Na3SnSi3O9F (space group C2/m, No. 12), at T = 600 K; r2SCAN; median free path (heat carriers): 8.0 nm; median speed (heat carriers): 3.0 km/s; median lifetime (heat carriers): 2.8 ps
Sr2YSbO6 (space group P21/c), at 300 K; r2SCAN; median free path (heat carriers): 31 nm; median speed (heat carriers): 3.1 km/s; median lifetime (heat carriers): 8.9 ps
Sr4CaF10 (space group I4/m, No. 87), at T = 600 K; r2SCAN; median free path (heat carriers): 12 nm; median speed (heat carriers): 2.8 km/s; median lifetime (heat carriers): 3.6 ps
ZnO (space group P3m1, No. 156), at T = 300 K; r2SCAN; median free path (heat carriers): 120 nm; median speed (heat carriers): 2.7 km/s; median lifetime (heat carriers): 45 ps